Computed values

Q: What does r2SCAN shifted to the HSE06 gap give for Li6 Na1 O6 Ta1 in #166?
A: The refractive index at 589 nm (across c) is 1.82 and the refractive index at 589 nm (along c) is 1.78.